Computed values

LDA predicts that Ti<sub>2</sub>S (titanium sulfide) (space group P6<sub>3</sub>/mmc) has a conventional cell volume of 90.70 Å³ and a number of formula units Z of 2.
r2SCAN predicts that Ca<sub>5</sub>Mn<sub>11</sub>BeZnP<sub>12</sub> (space group P1) has a cell volume (30 atoms) of 571.2 Å³.
PET-OMAD-S+D3(BJ) (machine-learned potential) predicts that Ag3AuI4 (space group P3m1) has a unit cell volume (8 atoms) of 225.2 Å³.
r2SCAN+rVV10 predicts that GaGe<sub>2</sub>Te<sub>3</sub> (space group P3m1) has a conventional cell volume of 344.2 Å³ and a number of atoms in the cell of 12.
PBEsol gives BaPd<sub>2</sub>S<sub>4</sub> (barium palladium sulfide) (space group P2<sub>1</sub>/m) a cell volume of 300.8 Å³ and a number of formula units Z of 2.
r2SCAN predicts that PbSe<sub>3</sub> (lead selenide) (space group P-42<sub>1</sub>m) has a volume of the conventional unit cell (Z = 2) of 208.8 Å³ and a volume per atom of 26.10 Å³.
PBEsol predicts that CsAg<sub>2</sub>I<sub>3</sub> (cesium silver iodide) (space group Cmcm) has a unit-cell volume of 924.5 Å³, a number of atoms in the cell of 24 and a volume per atom of 38.52 Å³.
r2SCAN+rVV10 gives Sb4Te3 (space group R-3m) a cell volume V (hexagonal axes, Z = 6) of 1352 Å³.
vdW-DF3-opt2 predicts that Mg2In2SeS4 (space group P-3m1) has a cell volume V (9 atoms) of 207.5 Å³.
HSE06 predicts that Sr<sub>3</sub>Al<sub>2</sub>O<sub>6</sub> (strontium aluminum oxide) (space group R-3) has a cell volume V (hexagonal axes) of 1520 Å³ and a number of formula units Z of 9.
r2SCAN+SOC predicts that Sr2Mo4SiGe3C2 (space group I4mm) has a unit cell volume of 409.4 Å³, a number of atoms in the cell of 24 and a volume per atom of 17.06 Å³.
r2SCAN predicts that SrAl2ZrO6 (space group I-42m) has a volume of the unit cell (20 atoms) of 202.8 Å³.
BEEF-vdW predicts that CdNbIr2 (space group P4/mmm) has a volume of the unit cell (Z = 1) of 68.06 Å³ and a volume per atom of 17.01 Å³.
PET-OMat-S (machine-learned potential) gives CoIn<sub>3</sub> intermetallic (space group P4<sub>2</sub>/mnm) a cell volume (Z = 4) of 338.9 Å³.
r2SCAN+rVV10 predicts that FeTeI (space group Pmn2<sub>1</sub>) has a cell volume (6 atoms) of 201.0 Å³.
HISS predicts that W<sub>2</sub>CoIrNi<sub>2</sub>Si<sub>6</sub> (space group Fmm2) has a unit cell volume (Z = 4) of 669.7 Å³ and a volume per atom of 13.95 Å³.
r2SCAN+rVV10 predicts that Cs<sub>2</sub>Ag<sub>2</sub>TiS<sub>4</sub> (cesium silver titanium sulfide) (space group P4<sub>2</sub>/mcm) has a volume of the unit cell of 490.3 Å³, a number of formula units Z of 2 and a volume per atom of 27.24 Å³.
r2SCAN+rVV10 predicts that Sr3Ti2ZrO9 (space group P-3m1) has a volume of the unit cell of 188.5 Å³, a number of formula units Z of 1 and a volume per atom of 12.57 Å³.
PBE gives W (space group Im-3m) a unit cell volume (2 atoms) of 32.24 Å³.
PBEsol predicts that Ir<sub>7</sub>Sn intermetallic (space group Fm-3m) has a volume of the conventional unit cell (Z = 4) of 467.7 Å³.
r2SCAN+SOC gives ZrMo<sub>3</sub>CN<sub>3</sub> (space group P3m1) a unit-cell volume (8 atoms) of 85.14 Å³.
PET-OMat-S (machine-learned potential) predicts that MgGe<sub>2</sub> (magnesium germanide) (space group R-3m) has a cell volume (hexagonal axes) of 192.7 Å³, a number of atoms in the cell of 9 and a volume per atom of 21.41 Å³.
rVV10 gives Ge<sub>2</sub>TiF<sub>8</sub> (space group C2/m) a cell volume V of 321.7 Å³ and a number of formula units Z of 2.
PBEsol+D3 predicts that hexagonal ZnS has a unit-cell volume (Z = 2) of 76.21 Å³.
r2SCAN gives Na<sub>4</sub>Sn<sub>3</sub>S<sub>8</sub> (sodium tin sulfide) (space group P-4) a unit cell volume (Z = 1) of 418.4 Å³.
r2SCAN+SOC gives Mo4SnPN2 (space group P-6m2) a conventional cell volume (8 atoms) of 111.9 Å³.
r2SCAN gives Mn<sub>2</sub>NiAs<sub>2</sub> (manganese nickel arsenide) (space group P-4m2) a volume of the conventional unit cell (Z = 1) of 79.20 Å³.
PBE predicts that HfGeSi<sub>2</sub>O<sub>8</sub> (space group C2/m) has a cell volume of 230.7 Å³ and a number of atoms in the cell of 24.
r2SCAN predicts that SrY<sub>6</sub>TcSi<sub>8</sub>O<sub>28</sub> (space group P1) has a conventional cell volume (44 atoms) of 564.5 Å³.
r2SCAN gives AuBe<sub>71</sub> intermetallic (space group P-62m) a cell volume V of 583.2 Å³ and a number of formula units Z of 1.
r2SCAN gives YCuZnGa<sub>2</sub> intermetallic (space group I-4m2) a volume of the unit cell (Z = 2) of 173.7 Å³ and a volume per atom of 17.37 Å³.
PBE predicts that TiMoCN (space group P3m1) has a unit-cell volume of 40.94 Å³ and a number of atoms in the cell of 4.